DFT results

r2SCAN run on orthorhombic La2Pd3P (Fmmm, orthorhombic) finished: electric field gradient Vzz at P = -3.04 ×10²¹ V/m², asymmetry parameter η of the P EFG tensor = 0.05